Calculated properties

crystal & symmetry & method & theoretical layer band gap [eV] \\
\hline
PdIBr4 & P-1 & HSE06 & 1.34 \\